First-principles data

ZrSi5N8 in R-3m | PET-MAD-S 1.6+D3(BJ) (machine-learned potential) | wavenumber of the lowest-lying optical phonon at the Brillouin zone centre (negative if imaginary): 117.8 cm^-1 | average lattice thermal conductivity at 300 K: 10.66 W m⁻¹ K⁻¹ | in-plane (⊥ c) lattice thermal conductivity at 300 K: 8.170 W m⁻¹ K⁻¹ | lattice thermal conductivity κL along c at 300 K: 15.64 W m⁻¹ K⁻¹ | directionally averaged lattice thermal conductivity at 300 K without isotope scattering: 10.82 W m⁻¹ K⁻¹
SrRuO3 in Pnma, (210) surface | r2SCAN | electron work function: 4.21 eV; vs experiment: SrRuO3 (perovskite, Pnma): work function = 5.2 eV
TaNb2 in Cmmm | r2SCAN | interband part of Im ε(ω) at a photon energy of 0.5 eV: 41 | interband part of Im ε(ω) at a photon energy of 0.75 eV: 13 | interband part of Im ε(ω) at a photon energy of 1 eV: 9.8 | interband part of Im ε(ω) at a photon energy of 1.25 eV: 10 | interband part of Im ε(ω) at a photon energy of 1.5 eV: 11 | interband part of Im ε(ω) at a photon energy of 2 eV: 12
InMnGaF6 in P312, +3% biaxial strain in the (0001) plane, other dimensions held | PBEsol0 | wavenumber of the lowest-lying optical phonon at the Brillouin zone centre (negative if imaginary): 34.35 cm^-1
KNa2MnGa2O6(OH)4 in P1 | r2SCAN | rigidity modulus: 15 GPa | tensile modulus: 38 GPa
C13H18BrNO2 in P2_1 | r2SCAN+rVV10 | distance to the convex hull: 127 meV per atom | cohesive energy per atom: 4.66 eV per atom | crystallographic density Dx: 1.54 g/cm³
Pt2AuH2(001) surface in I4/mmm | r2SCAN (remark: on (001), nearest to Pt) | energy barrier for dissociating gaseous H2 on the surface (r²SCAN): 0.25 eV | transition-state (TS) energy for H2 splitting at the r2SCAN level: 0.25 eV | r2SCAN energy of H2 fragments coadsorbed on neighboring sites: -1.09 eV
Cu2HgGeSe2S2 in C2, interstitial oxygen (O_i) | the study of a defect (r2SCAN, against HSE06's band edges) | defect formation energy E_f (EF at midgap, most favorable chemical potentials): 2.74 eV
KSb in P2_1/c, nitrogen incorporated on the antimony sublattice (N_Sb), Wyck. 4e, frac. coords 0.32 0.6 0.29, defect's lowest-energy growth limit | r2SCAN+rVV10 with HSE06 band edges | defect formation energy E^f for a mid-gap Fermi level: 2.75 eV
HfNbGe2Sb2 in P4mm | r2SCAN | Hf 5d projected DOS at the Fermi level (states/eV per Hf atom): 0.46 | Nb 4d projected DOS at the Fermi level (states/eV per Nb atom): 0.55 | Ge 4s projected DOS at the Fermi level (states/eV per Ge atom): 0.013 | Ge 4p projected DOS at the Fermi level (states/eV per Ge atom): 0.11 | Sb 5s projected DOS at the Fermi level (states/eV per Sb atom): 0.011 | Sb 5p projected DOS at the Fermi level (states/eV per Sb atom): 0.14
AgGeBi in P3m1 | PBEsol | wavenumber of the lowest-lying optical phonon at the Brillouin zone centre (negative if imaginary): 47.73 cm^-1
RaCeS3 in Pnma | r2SCAN+rVV10 | total magnetic moment per atom: 0.00 Bohr magnetons per atom
Ba2PbSiSe6 in C2 | HSEsol | calculated band gap: 1.11 eV
LaNi in Cmcm | HSE06 | heat of formation: -0.29 eV per atom; vs experiment: formation enthalpy = -49.6 kJ/mol (CrB type)
MoSeS in P-3m1, missing sulfur atom (v_S), growth conditions most conducive to defect formation | r2SCAN+rVV10 with HSE06 band edges | charge-state 0 formation energy (EF at the VB maximum): 1.80 eV | charge-state -1 formation energy (EF at the VB maximum): 2.74 eV
La2CoTi3O10 in I-4m2 | r2SCAN+U shifted to the HSE06 gap | refractive index for 589 nm light polarised normal to the c axis: 2.27 | refractive index n in the crystallographic c direction at λ = 589 nm: 2.29